Ag₂HgGeTeSe₃ [Cm] was studied in r2SCAN + spin-orbit coupling (remark: The undoped crystal's own electrons and holes change the coefficient by 10 μV/K or more up to 10¹⁹ per cm³ at 300 K, up to 10²⁰ at 600 K and up to 10²⁰ at 900 K, and the second set's often at heavier doping and lower temperature too. Those values, of which some even have their sign reversed, hang on the gap, and on giving electrons and holes the same relaxation time. r2SCAN usually makes a gap too narrow. HSE06 gives these bands a gap of 0.35 eV), where its thermopower S (undoped, T = 300 K) equals -43 μV K⁻¹, its thermopower S (undoped, T = 600 K) equals -37 μV K⁻¹ and its thermopower S (undoped, T = 900 K) equals -51 μV K⁻¹.
Within r2SCAN + spin-orbit coupling, MoSBr [F4̄3m] (remark: The undoped crystal's own electrons and holes change the coefficient by 10 μV/K or more up to 10¹⁸ per cm³ at 600 K and up to 10²⁰ at 900 K, and the second set's often at heavier doping and lower temperature too. Those values, of which some even have their sign reversed, hang on the gap, and on giving electrons and holes the same relaxation time. r2SCAN usually makes a gap too narrow. HSE06 gives these bands a gap of 1.72 eV; The holes are so heavy that they may hop rather than move in bands, which the calculation assumes) is found to have a thermopower S (undoped, T = 600 K) of -849 μV K⁻¹ and a thermopower S (undoped, T = 900 K) of -597 μV K⁻¹.
BiSe₂ (bismuth diselenide) [C2/m] was studied in r2SCAN + spin-orbit coupling (remark: The undoped crystal's own electrons and holes change the coefficient by 10 μV/K or more up to 10¹⁹ per cm³ at 600 K and up to 10²⁰ at 900 K, and the second set's often at heavier doping and lower temperature too. Those values, of which some even have their sign reversed, hang on the gap, and on giving electrons and holes the same relaxation time. r2SCAN usually makes a gap too narrow. HSE06 gives these bands a gap of 0.45 eV), where its thermopower S (undoped, T = 300 K) equals -178 μV K⁻¹, its thermopower S (undoped, T = 600 K) equals -67 μV K⁻¹ and its thermopower S (undoped, T = 900 K) equals -40 μV K⁻¹.
Sb₄Se₃ [R3̄m] was studied in r2SCAN + spin-orbit coupling (remark: The undoped crystal's own electrons and holes change the coefficient by 10 μV/K or more up to 10¹⁹ per cm³ at 300 K, up to 10²⁰ at 600 K and up to 10²⁰ at 900 K, and the second set's often at heavier doping and lower temperature too. Those values, of which some even have their sign reversed, hang on the gap, and on giving electrons and holes the same relaxation time. r2SCAN usually makes a gap too narrow. HSE06 gives these bands a gap of 0.04 eV), where its S_a (undoped, 300 K) equals 36 μV K⁻¹, its S_a (undoped, 600 K) equals 16 μV K⁻¹, its Seebeck coefficient along c at zero doping and T = 300 K equals 108 μV K⁻¹ and its Seebeck coefficient along c at zero doping and T = 600 K equals 33 μV K⁻¹.
Within r2SCAN + spin-orbit coupling, LaTe₂ (lanthanum ditelluride) [P4/nmm] (remark: The undoped crystal's own electrons and holes change the coefficient by 10 μV/K or more up to 10²⁰ per cm³ at 300 K, up to 10²¹ at 600 K and up to 10²¹ at 900 K, and the second set's often at heavier doping and lower temperature too. Those values hang on the overlap, and on giving electrons and holes the same relaxation time. r2SCAN can close a real gap) is found to have a thermopower S (undoped, T = 300 K) of 1 μV K⁻¹, a thermopower S (undoped, T = 600 K) of 2 μV K⁻¹ and a thermopower S (undoped, T = 900 K) of 3 μV K⁻¹.
CuAlZrS₄ [Imma] was studied in HSE06 + spin-orbit coupling, where its S_a (undoped, 600 K) equals -321 μV K⁻¹, its S_a (undoped, 900 K) equals -218 μV K⁻¹, its Seebeck coefficient S_b of the undoped material at 600 K equals -239 μV K⁻¹, its Seebeck coefficient S_b of the undoped material at 900 K equals -152 μV K⁻¹, its Seebeck coefficient along c at zero doping and T = 600 K equals 90 μV K⁻¹ and its Seebeck coefficient along c at zero doping and T = 900 K equals 146 μV K⁻¹.
Within HSE06 + spin-orbit coupling, MgHg3Se4 [I-42m] is found to have a S_a (undoped, 600 K) of -458 μV K⁻¹, a S_a (undoped, 900 K) of -299 μV K⁻¹, a Seebeck coefficient along c at zero doping and T = 600 K of -451 μV K⁻¹ and a Seebeck coefficient along c at zero doping and T = 900 K of -294 μV K⁻¹.
Within r2SCAN + spin-orbit coupling, Sc2TeS2 [Immm] (remark: The undoped crystal's own electrons and holes change the coefficient by 10 μV/K or more up to 10¹⁸ per cm³ at 900 K, and the second set's often at heavier doping and lower temperature too. Those values hang on the gap, and on giving electrons and holes the same relaxation time. r2SCAN usually makes a gap too narrow. HSE06 gives these bands a gap of 1.43 eV) is found to have a S_a (undoped, 600 K) of 691 μV K⁻¹, a S_a (undoped, 900 K) of 473 μV K⁻¹, a Seebeck coefficient S_b of the undoped material at 600 K of -277 μV K⁻¹, a Seebeck coefficient S_b of the undoped material at 900 K of -352 μV K⁻¹, a Seebeck coefficient along c at zero doping and T = 600 K of -127 μV K⁻¹ and a Seebeck coefficient along c at zero doping and T = 900 K of -94 μV K⁻¹.
Within HSE06 + spin-orbit coupling, HfCoAs [Pnma] is found to have a Seebeck coefficient along c at zero doping and T = 300 K of -117 μV K⁻¹, a Seebeck coefficient along c at zero doping and T = 600 K of -101 μV K⁻¹ and a Seebeck coefficient along c at zero doping and T = 900 K of -84 μV K⁻¹.
Cd₃BeTe₄ [I4̄2m] was studied in HSE06 + spin-orbit coupling, where its S_a (undoped, 900 K) equals -628 μV K⁻¹ and its Seebeck coefficient along c at zero doping and T = 900 K equals -555 μV K⁻¹.
stannite Cu2ZnGeSe4 [I-42m] was studied in r2SCAN + spin-orbit coupling (remark: The undoped crystal's own electrons and holes change the coefficient by 10 μV/K or more up to 10¹⁹ per cm³ at 300 K, up to 10²⁰ at 600 K and up to 10²⁰ at 900 K, and the second set's often at heavier doping and lower temperature too. Those values, of which some even have their sign reversed, hang on the gap, and on giving electrons and holes the same relaxation time. r2SCAN usually makes a gap too narrow. HSE06 gives these bands a gap of 0.73 eV), where its thermopower S (undoped, T = 300 K) equals -108 μV K⁻¹, its thermopower S (undoped, T = 600 K) equals -93 μV K⁻¹ and its thermopower S (undoped, T = 900 K) equals -73 μV K⁻¹.
Within r2SCAN + spin-orbit coupling, wurtzite AlSb [P63mc] (remark: The undoped crystal's own electrons and holes change the coefficient by 10 μV/K or more up to 10¹⁸ per cm³ at 900 K, and the second set's often at heavier doping and lower temperature too. Those values hang on the gap, and on giving electrons and holes the same relaxation time. r2SCAN usually makes a gap too narrow. HSE06 gives these bands a gap of 1.42 eV) is found to have a S_a (undoped, 900 K) of -319 μV K⁻¹ and a Seebeck coefficient along c at zero doping and T = 900 K of -168 μV K⁻¹.